Compound	Space group	Functional	Density of states within about 0.4 eV of the Fermi energy [states/eV per atom]	Maximum phonon frequency at Γ (simulation cell) [cm⁻¹]
As4Ge3	Fd-3m	HSE06	0.458	227.7